r²SCAN run on InTiNbO6 in P42nm finished: magnetic moment = 0.00 μB per formula unit
DFT-LDA run on IrLi7Mn4O12 in No. 5 (remark: another spin order may be lower) finished: magnetic moment = 13.87 μB/formula unit
r2SCAN+D4 run on AsSe2 in No. 5 finished: magnetic moment = 0.00 μB/formula unit
vdW-DF2 run on CaMn2Pb2 in No. 139 (remark: not the ground state) finished: total magnetic moment = 7.31 μB per formula unit